{"formula": "InTiAlP3", "sg": "P3m1", "xc": "PET-OMat-S (machine-learned potential)", "frequency of the lowest Γ-point optical mode (negative values denote imaginary frequencies) [1/cm]": 46.93}
{"formula": "wurtzite-kesterite copper zinc silicon sulfide", "xc": "r2SCAN", "calculated minimum direct band gap [eV]": 2.13, "experimental value": "Cu2ZnSiS4 (wurtz-stannite, Pmn21): smallest direct gap 3.32 eV (300 K)"}
{"formula": "chalcopyrite CuAlS2", "sg": "I-42d", "xc": "r2SCAN+rVV10", "density [g/cc]": 3.53, "E_compound − E_competing phases [meV per atom]": -53, "cohesive energy E_c [eV per atom]": 4.48, "experimental value": "density 3.47 g/cm³ (chalcopyrite)"}
{"formula": "tetragonal hafnium silicon selenide (HfSiSe)", "sg": "P4/nmm", "xc": "PBEsol", "second-order elastic constant C44 [GPa]": 99.09, "Hill-averaged Poisson ratio": 0.222, "longitudinal sound velocity v_l (polycrystalline) [km s⁻¹]": 5.179, "transverse elastic wave velocity in the polycrystal [km s⁻¹]": 3.096, "Debye temperature Θ_D from the average sound velocity [K]": 392.3}